Within r2SCAN+rVV10, cubic Cu4OS (No. 215) is found to have a cell volume of 94.45 Å³, a number of formula units Z of 1 and a volume per atom of 15.74 Å³. Within DFT (LDA), orthorhombic Cd3ZnSeS3 (No. 25) is found to have a volume of the conventional unit cell of 189.1 Å³ and a number of formula units Z of 1. Within DFT-PBEsol, tetragonal BaTiO3 (P4mm) is found to have a cell volume V (5 atoms) of 63.27 Å³. Within DFT-r2SCAN, monoclinic Cs2HgCd2Te3S (No. 5) is found to have a volume of the conventional unit cell of 1354 Å³, a number of atoms in the cell of 36 and a volume per atom of 37.61 Å³. Within DFT-r2SCAN, NpPuB8 (Cmmm) is found to have a volume of the unit cell of 410.4 Å³ and a number of formula units Z of 4. monoclinic BaMo2O5 (No. 12) was studied in DFT-PBEsol, where its unit-cell volume (48 atoms) equals 597.7 Å³ and its volume per atom equals 12.45 Å³. rhombohedral Zn3InAlO6 (No. 160) was studied in MACE-MPA-0 (machine-learned potential), where its unit-cell volume (hexagonal axes) equals 394.4 Å³ and its number of formula units Z equals 3. Within DFT-r2SCAN, tetragonal Ti4CoRh (No. 123) is found to have a unit cell volume (6 atoms) of 88.09 Å³ and a volume per atom of 14.68 Å³. orthorhombic Ga2Al3P2As3 (No. 44) was studied in PET-MAD-S 1.6 (machine-learned potential), where its unit cell volume equals 437.2 Å³, its number of formula units Z equals 2 and its volume per atom equals 21.86 Å³. tetragonal V2Rh9Ir (No. 123) was studied in DFT-r2SCAN, where its cell volume (12 atoms) equals 163.0 Å³. tetragonal Pb4Lu2O7 (No. 111) was studied in DFT-r2SCAN, where its unit cell volume (Z = 2) equals 487.2 Å³. Within r2SCAN+rVV10, rhombohedral SnSi2C2 (No. 160) is found to have a unit cell volume (hexagonal axes, 30 atoms) of 434.4 Å³. hexagonal Ti3ZnGa3Ge2 (No. 189) was studied in DFT-r2SCAN, where its unit cell volume equals 139.9 Å³, its number of formula units Z equals 1 and its volume per atom equals 15.55 Å³. Within r2SCAN+D3(BJ), CsCl-type RbI (Pm-3m) is found to have a unit cell volume (2 atoms) of 84.28 Å³ and a volume per atom of 42.14 Å³. Within DFT-PBEsol, orthorhombic Fe5Co6Ga (No. 71) is found to have a cell volume (Z = 2) of 266.0 Å³. Within DFT-PBEsol, A15 Nb3Pb is found to have a unit cell volume (8 atoms) of 149.1 Å³.